| crystal | symmetry | system | theory | remark | result |
|---|---|---|---|---|---|
| monoclinic Ta2O5 | Cm, no. 8 | - | r²SCAN | - | ΔE(VB1–VB2) 0.03 eV |
| orthorhombic Ba2PdO3 | Immm, no. 71 | - | r2SCAN + SOC | The undoped crystal's own electrons and holes change the coefficient by 10 μV/K or more up to 10¹⁸ per cm³ at 300 K, up to 10²⁰ at 600 K and up to 10²⁰ at 900 K, and the second set's often at heavier doping and lower temperature too. Those values, of which some even have their sign reversed, hang on the gap, and on giving electrons and holes the same relaxation time. r2SCAN usually makes a gap too narrow. HSE06 gives these bands a gap of 1.70 eV | Seebeck coefficient along a at zero doping and T = 300 K 451 μV/K; Seebeck coefficient along a at zero doping and T = 600 K 267 μV/K; Seebeck coefficient along a at zero doping and T = 900 K 204 μV/K; intrinsic b-axis thermopower at 300 K -445 μV/K; intrinsic b-axis thermopower at 600 K -291 μV/K; intrinsic b-axis thermopower at 900 K -232 μV/K |
| cubic W2CrFe | Fm-3m, no. 225 | - | GGA-PBEsol | - | density of electronic states g(E) within roughly 0.2 eV on either side of the Fermi level 0.720 states/eV per atom; spin polarization near the Fermi level 37.17 %; Hill-averaged shear modulus GH 95.94 GPa; Young's modulus (Voigt–Reuss–Hill average) 259.1 GPa; elastic tensor component C11 386.4 GPa; elastic tensor component C12 240.3 GPa |
| SrHf4(AsO4)6 | R-3 | (0001) surface, ending in Hf over 3 O, from the bulk band edges | r²SCAN | - | CBM depth below vacuum 2.77 eV |